Pb15RhS32 [P1] / HSE06 / volume of the conventional unit cell 1146 Å³ / number of formula units Z 1
LiPaRh2 [Fm-3m] / r²SCAN / cell volume 272.2 Å³ / number of formula units Z 4 / volume per atom 17.01 Å³